According to r2SCAN+rVV10, TlCaCl3 [Pnma, orthorhombic] has a conventional cell volume (20 atoms) of 569.0 Å³.

At the r2SCAN level, Sr2IrIn3 [P63/mmc] shows a conventional cell volume (Z = 2) of 301.2 Å³ and a volume per atom of 25.10 Å³.